DFT results

Within PET-OMAD-S (machine-learned potential), GaAlInAs2Sb in P1 is found to have a unit cell volume (Z = 2) of 317.0 Å³.
LiNaC2 in C2/c was studied in PBE, where its unit cell volume equals 239.7 Å³, its number of formula units Z equals 4 and its volume per atom equals 14.98 Å³.
VAg2BeSe4 in I-4 was studied in PBEsol, where its unit cell volume (Z = 2) equals 351.9 Å³.
Within r2SCAN+rVV10, NbIn2HgF6 in R-3 is found to have a unit cell volume (hexagonal axes) of 529.2 Å³ and a number of formula units Z of 3.
α-BiF3 was studied in r2SCAN+rVV10, where its unit cell volume (Z = 4) equals 183.8 Å³.
Within HSE06, TiAl2O5 in C2/c is found to have a unit cell volume (Z = 4) of 298.6 Å³.
Within r2SCAN+D4, In4Cd3ZnMg4 in P-43m is found to have a unit cell volume of 285.6 Å³ and a number of formula units Z of 1.
Within r2SCAN, Dy2S3 in R-3c is found to have a unit cell volume (hexagonal axes) of 756.6 Å³ and a number of formula units Z of 6.